Computed values

| formula | space group | method | result |
|---|---|---|---|
| MgBaSbF | P4/nmm | HSE06 | volume of the conventional unit cell (Z = 2) 208.8 Å³ |
| Ti$_4$CN$_3$ | Cmmm | r²SCAN | volume of the conventional unit cell (16 atoms) 154.8 Å³ |